First-principles data

Compound  Method  Volume of the conventional unit cell (5 atoms) [Å³]  Volume per atom [Å³]
cubic perovskite calcium titanium trioxide  DFT (PBE)  58.51  11.70